DFT results

compound	system	method	remark	result
S in place of Si at the interface of C54-TiSi2(111) on Si(001)	1.12×10¹⁴ per cm²	HSE06	a lone dopant may differ; an idealized interface; the same calculation in r2SCAN failed its lab check	ΔE_seg from C54-TiSi2 -0.60 eV; change in electron barrier height upon doping 0.00 eV
nitrogen substituting for oxygen at the Au(001)/β-Ga2O3(100) interface	0.94 × 10¹⁴ atoms per square centimeter	r2SCAN	an idealized interface; this method failed its lab check on Si and Ge	segregation energy relative to bulk β-Ga2O3 -1.38 eV; change in electron barrier height upon doping 0.20 eV
Ti(0001)/4H-SiC(0001) contact with N substituted for C at the interface	3.05 × 10¹⁴ atoms per square centimeter	r2SCAN	the reference site may not be converged; an idealized interface; this method failed its lab check on Si and Ge	segregation energy from bulk 4H-SiC -0.95 eV
Se in place of Sb at the interface of InAs on GaSb(001)	1.33×10¹⁴ per cm²	HSE06	-	energy of segregation to the interface from within GaSb -0.24 eV
Ge in place of Ga at the interface of Pt(001) on GaN(0001)	1.42×10¹⁴ per cm²	HSE06	the reference site may not be converged; a lone dopant may differ; an idealized interface; the same calculation in r2SCAN failed its lab check on Si and Ge	energy of segregation to the interface from within GaN -1.82 eV
TiSi(111)/Si(001) junction with Y replacing Ti at the interface	1.12 × 10¹⁴ atoms per square centimeter	HSE06	an idealized interface; the same calculation in r2SCAN failed its lab check	energy of segregation to the interface from within TiSi -1.55 eV; change in electron barrier height upon doping 0.02 eV
selenium replacing silicon at the interface between WSi2(110) and Si(111)	1.95 × 10¹⁴ atoms per square centimeter	HSE06	the contact is strongly strained; a lone dopant may differ; an idealized interface; the same calculation in r2SCAN failed its lab check	solute segregation energy ΔE_seg referenced to a bulk-like site in Si -1.98 eV; energy of segregation to the interface from within WSi2 -3.31 eV; dopant energy difference (WSi2 interior minus Si interior) 1.34 eV
Zn substituting for Ge at the interface between GaAs and the Ge(001) substrate	1.55 × 10¹⁴ atoms per square centimeter	r2SCAN	-	solute segregation energy ΔE_seg referenced to a bulk-like site in Ge -0.57 eV
interstitial Cl at the SiO2/Si0.75Ge0.25(001) interface	1.66 × 10¹⁴ atoms per square centimeter	HSE06	another sort of site lies lower; a nearly equal site gives another shift; this method puts another site lower; a lone dopant may differ; an idealized interface; this method failed its lab check	energy of segregation to the interface from within Si0.75Ge0.25 -1.92 eV
Te substituting for Ge at the interface between GeO2 and the Ge(001) substrate	1.55 × 10¹⁴ atoms per square centimeter	r2SCAN	a lone dopant may differ; an idealized interface; this method failed its lab check	solute segregation energy ΔE_seg referenced to a bulk-like site in Ge -1.58 eV; ΔV_dopant (electron energy, GeO2 − Ge) -0.06 eV
Se substituting for Ge or Si at the SiO2/Si0.5Ge0.5(001) interface	0.81 × 10¹⁴ atoms per square centimeter	r2SCAN	another sort of site lies lower; the reference site may not be converged; an idealized interface; this method failed its lab check	energy of segregation to the interface from within Si0.5Ge0.5 0.10 eV
interstitial F at the In0.25Ga0.75As/GaAs(001) interface	1.56 × 10¹⁴ atoms per square centimeter	HSE06	-	energy of segregation to the interface from within GaAs -0.19 eV; energy of segregation to the interface from within In0.25Ga0.75As 0.00 eV; energy change on moving the impurity from the interior of GaAs to the interior of In0.25Ga0.75As -0.19 eV
WSi2(110)/Si(001) junction with Co replacing W at the interface	1.12 × 10¹⁴ atoms per square centimeter	r2SCAN	another sort of site lies lower; an idealized interface; this method failed its lab check	energy of segregation to the interface from within WSi2 -1.41 eV; change in electron barrier height upon doping 0.02 eV
Cl interstitial at the NiSi(100)/Si(111) interface	1.3 × 10¹⁴ atoms per square centimeter	r2SCAN	another sort of site lies lower; the contact is strongly strained; a lone dopant may differ; an idealized interface; this method failed its lab check	solute segregation energy ΔE_seg referenced to a bulk-like site in Si -1.41 eV; energy of segregation to the interface from within NiSi -3.44 eV; dopant energy difference (NiSi interior minus Si interior) 2.03 eV
Be substituting for Ga or In at the In0.25Ga0.75N/GaN(0001) interface	2.85 × 10¹⁴ atoms per square centimeter	r2SCAN	-	energy of segregation to the interface from within GaN -0.23 eV; energy of segregation to the interface from within In0.25Ga0.75N 0.12 eV; energy change on moving the impurity from the interior of GaN to the interior of In0.25Ga0.75N -0.34 eV